Computed values

When orthorhombic Eu-Au-In compound EuAuIn4 (#63) is calculated with r²SCAN, the density is 8.98 g/cm³, the energy above competing phases is -4 meV/atom, the cohesive energy is 3.02 eV/atom and the states at Fermi level is 0.33 per eV per atom.
When triclinic Na5LiSi2O7 (#2) is calculated with r²SCAN, the energy of formation is -2.42 eV per atom.
We ran GGA-PBEsol on tetragonal ordered Cd0.5Zn0.5Se (#115) ([001] axis strained uniaxially by -3%) and found that its shear modulus (Hill average) is 20.20 GPa, its Young's modulus (Hill average) is 54.52 GPa, its elastic constant C11 is 92.96 GPa, its elastic constant C12 is 36.21 GPa and its elastic constant C13 is 52.97 GPa.
We ran GGA-PBEsol on RuPtAgTa (F-43m) and found that its density is 15.69 g/cm³, its mean distance to the nearest neighbour is 2.719 Å, its lattice constant a is 6.279 Å and its mean distance from the Ta site to its 8 nearest neighbours is 2.719 Å.
We ran r²SCAN on V4Ru3Ge (Im-3m) and found that its density is 8.77 g/cm³, its cohesive energy is 5.40 eV/atom and its states at Fermi level is 0.83 per eV per atom.
We ran r2SCAN+rVV10 on tetragonal ZnCN2 (#122) and found that its shear modulus is 23 GPa and its Young's modulus is 64 GPa.
When orthorhombic scandium actinium oxide (ScAcO3) (#74) is calculated with r2SCAN with independent particles and HSE06's gap, the Abbe number is 43.7.
We ran r²SCAN on cubic Gd-Lu-Al compound GdLuAl4 (#216) and found that its shear modulus is 69 GPa and its Young's modulus is 164 GPa.
We ran r2SCAN+D4 on Ga2Se5 (P21) and found that its volume is 26.8 Å³ per atom.
When cubic Ag-Al compound AgAl3 (#221) is calculated with r²SCAN, the theoretical band gap is 0.00 eV.
We ran r²SCAN on Nb2InSb3 (P-4m2) and found that its energy of formation is -0.17 eV per atom.
When tetragonal lithium scandium oxide (LiScO2) (#141) is calculated with r2SCAN+rVV10, the volume is 10.0 Å³ per atom.